Computed values

## Ga4 Sr3 Zn4 (Immm)
r2SCAN meta-GGA results
mean E_vac for a set of vacancies: 1.36 eV

## Al3 V1 Zr2 (R3̄m)
DFT (PBEsol) results
mean E_vac for a set of vacancies: 2.44 eV

## ErIrGe (Pnma)
r2SCAN meta-GGA results
mean E_vac for a set of vacancies: 2.01 eV

## SrRhSi (P4/nmm)
r2SCAN meta-GGA results
mean E_vac for a set of vacancies: 1.93 eV